{"compound": "tetragonal ZnRh₂LiCs₂As₂Se₂", "space_group": "P4̄m2", "method": "r²SCAN", "energy of formation [eV per atom]": -0.99}
{"compound": "tetragonal AlIn₃As₄", "space_group": "I4̄2m", "method": "r²SCAN", "energy of formation [eV per atom]": -0.45}
{"compound": "tetragonal Mo₂La₄O₁₁", "space_group": "P4₂/n", "method": "r2SCAN+U", "energy of formation [eV per atom]": -3.17}
{"compound": "tetragonal SnLa₂", "space_group": "I4/mmm", "method": "r²SCAN", "energy of formation [eV per atom]": -0.69}
{"compound": "tetragonal MgNaSb", "space_group": "P4/nmm", "method": "PET-OMat-S (machine-learned potential)", "energy of formation [eV per atom]": -0.50}
{"compound": "monoclinic Sn₅TlBr₁₂", "space_group": "C2/m", "method": "r2SCAN+rVV10", "energy of formation [eV per atom]": -0.76}
{"compound": "cubic HfSe", "space_group": "F4̄3m", "method": "RPA@r2SCAN", "energy of formation [eV per atom]": -0.35}
{"compound": "hexagonal Au₂Nb", "space_group": "P6/mmm", "method": "HSE", "energy of formation [eV per atom]": -0.14}
{"compound": "tetragonal Ir₂Mg₂P", "space_group": "P4/mbm", "method": "PET-OMat-S (machine-learned potential)", "energy of formation [eV per atom]": -0.43}
{"compound": "trigonal Hf₃Zr₃GeBi₂", "space_group": "P3", "system": "2 + 2 superlattice", "method": "GAM", "remark": "doubtful: it relaxed to a cell whose proportions differ from the given one's by over 8%", "energy of formation [eV per atom]": -0.19}
{"compound": "TiTaFeRh", "space_group": "F-43m", "method": "LDA", "energy of formation [eV per atom]": -0.39}
{"compound": "monoclinic PuCdBaO₅", "space_group": "C2/c", "method": "r²SCAN", "energy of formation [eV per atom]": -2.49}
{"compound": "Te2Se", "space_group": "P63mc", "system": "started as Cmc21", "method": "r²SCAN", "remark": "doubtful: it includes the strain energy of another functional's geometry", "energy of formation [eV per atom]": 0.05}
{"compound": "hexagonal Al₃MnZr₃Si₂", "space_group": "P6̄2m", "method": "GGA-PBEsol", "energy of formation [eV per atom]": -0.65}
{"compound": "ThTe2Cl2", "space_group": "C2/m", "method": "HSE", "energy of formation [eV per atom]": -1.64}
{"compound": "Bi2Ta2O7", "space_group": "Fd-3m", "method": "r²SCAN", "energy of formation [eV per atom]": -2.16}
{"compound": "monoclinic MoNb₂O₆", "space_group": "P2₁/c", "method": "r²SCAN", "energy of formation [eV per atom]": -2.55}
{"compound": "monoclinic osmium disilicide", "space_group": "C2/m", "method": "r²SCAN", "energy of formation [eV per atom]": -0.41, "lab value": "OsSi2 (Cmce): formation enthalpy -24.6 kcal/mol, or -0.356 eV/atom (298 K)"}
{"compound": "Ba2AuAlO4", "space_group": "P4/mmm", "method": "SCAN", "remark": "doubtful: it includes the strain energy of another functional's geometry", "energy of formation [eV per atom]": -2.62}
{"compound": "tetragonal TiCs₂I₂Cl₄", "space_group": "I4/mmm", "method": "r2SCAN+rVV10", "energy of formation [eV per atom]": -1.92}
{"compound": "orthorhombic Os₂Re₄Ti₁₃Sc₂B₁₈", "space_group": "Cmmm", "method": "GGA-PBEsol", "energy of formation [eV per atom]": -0.88}
{"compound": "trigonal Re₄S₅Se₃", "space_group": "P3m1", "method": "r2SCAN+D3(BJ)", "energy of formation [eV per atom]": -0.31}
{"compound": "monoclinic Ni₂MgCa₃", "space_group": "C2/m", "method": "r2SCAN+rVV10", "energy of formation [eV per atom]": -0.05}
{"compound": "rhombohedral ZrPbSc₂O₆", "space_group": "R3", "method": "r²SCAN", "energy of formation [eV per atom]": -3.26}